## K2TeI2Cl4 (I4/m)
r²SCAN+rVV10 results
field gradient Vzz (K): -0.91 ×10²¹ V/m²
field gradient's asymmetry (K): 0.00
quadrupole coupling size (K): 1.33 MHz
highest NQR line (K): 0.664 MHz
field gradient Vzz (Te): -22.2 ×10²¹ V/m²
field gradient's asymmetry (Te): 0.00

## La3B2N5 (P21/c), (11-1) surface
r2SCAN results
surface energy: 1.26 J/m²

## hexagonal CeRhSn (P-62m)
r2SCAN results
electrons per atom (filled shells, Sn 5s): 1.3
band centre from the Fermi level (filled shells, Sn 5s): -7.56 eV
electrons per atom (filled shells, Sn 5p): 2.6
band centre from the Fermi level (filled shells, Sn 5p): -2.58 eV

## tetragonal Ag2CdSnSe4 (I-42m)
r²SCAN+rVV10 results
elastic constant (C11): 60.4 GPa
elastic constant (C12): 48.9 GPa
elastic constant (C13): 48.0 GPa
elastic constant (C33): 65.2 GPa
elastic constant (C44): 14.5 GPa
elastic constant (C66): 19.4 GPa

## γ-TeO2
HSE06 results
theoretical band gap: 4.25 eV
experiment: TeO2 (amorphous): optical gap = 3.37 eV

## monoclinic Lu2MoO6 (C2/c)
r²SCANh results
volume: 12.1 Å³ per atom

## Hf10FeSb5 (I422)
r2SCAN results
theoretical band gap: 0.00 eV

## CuMgMn3O8 (C2/m)
HSE06 results
sizes of the largest moments within atomic spheres (Mn): 3.40 μB
sizes of the largest moments within atomic spheres (Cu): 1.02 μB
sizes of the largest moments within atomic spheres (O): 0.21 μB